First-principles data

compound, symmetry, case, functional, result
KGd(CO₃)₂, "Pmc2₁, No. 26", -, "PBEsol, at the ground state's structure", estimated EC − E_5d(Ce³⁺) 0.50 eV
MoSi2-type Ti₂Zn, "I4/mmm, No. 139", -, LDA+SOC, lowest zone-center optical phonon frequency (negative if imaginary) 193.6 cm⁻¹
Bi₄NbO₈Br, "Pbcn, No. 60", -, r2SCAN meta-GGA, 6s orbital population per Bi atom (occupied states) 1.8; centroid of the occupied Bi 6s PDOS (E_VBM = 0) -8.12 eV; 6p orbital population per Bi atom (occupied states) 1.4; centroid of the occupied Bi 6p PDOS (E_VBM = 0) -3.35 eV; 4d orbital population per Nb atom (occupied states) 2.5; centroid of the occupied Nb 4d PDOS (E_VBM = 0) -3.51 eV
Nb₂OsNiSn₂, "I4̄2d, No. 122", -, r2SCAN+rVV10, hole eff. mass (directional harmonic avg.) 0.390 m_0
Fm-3m Cu(111) on Fm-3m Ni(111), -, -, r2SCAN+rVV10, ideal work of separation 4.25 J/m^2; shortest distance across the interface 2.49 Å; interfacial contact potential 0.0822 eV
K₂Hg₂SO₃Cl₄, "P2₁/m, No. 11", "neutral S-on-Hg antisite (next to 2 Cl), 24 atoms/cell", r2SCAN+D3(BJ), total spin magnetic moment of the cell 2 μB; largest atomic spin magnetic moment 0.879 μB
Pb5S4Te, R-3m, +2% biaxial strain in the (11-20) plane, PBE0, volume per atom 28.8 Å³ per atom
MnFe₁₄Si, "Cmmm, No. 65", -, r2SCAN meta-GGA, shear modulus of elasticity 69 GPa
HfNi₄Au, "F4̄3m, No. 216", -, r2SCAN meta-GGA, calculated SOC-corrected band gap 0.00 eV
Ca₃N₂, "C2/m, No. 12", calculated at 300 K, r2SCAN meta-GGA, percentage ratio of third-order to harmonic forces under classical thermal sampling 15; 100 × τ_4ph⁻¹/τ_total⁻¹ for heat-carrying modes 13; percentage of lattice thermal conductivity from wave-like tunnelling 24
Sc₆Al₂CN, "I4/mmm, No. 139", -, AM05, density of electronic states g(E) within roughly 0.4 eV on either side of the Fermi level 0.366 states/eV per atom
Ga₂AlVO₆, "C2/c, No. 15", -, r2SCAN+U and HSE06, highest polar LO phonon frequency 827 cm⁻¹
Bi₂PdO₄, "P4/ncc, No. 130", -, r2SCAN shifted to the HSE06 gap, ordinary-ray index of refraction at a wavelength of 589 nm 2.52; refractive index for 589 nm light polarised parallel to the c-axis 2.57
LuAgSi, "P6̄2m, No. 189", holes, HSE06 + spin-orbit coupling, peak thermoelectric power factor per relaxation time at 300 K 6.6 ×10¹⁰ W/(m K² s); peak thermoelectric power factor per relaxation time at 600 K 13 ×10¹⁰ W/(m K² s); peak thermoelectric power factor per relaxation time at 900 K 18 ×10¹⁰ W/(m K² s)
BaSnOS, "Pbcm, No. 57", -, r2SCAN+rVV10, me*[010] 0.88 m_0; electron m* (∥ c) 1.0 m_0; effective mass of electrons along the crystallographic a axis 4.6 m_0
ordered In₀.₅Al₀.₅Ge, "P4/mmm, No. 123", -, DFT-LDA, lowest zone-center optical phonon frequency (negative if imaginary) 57.78 cm⁻¹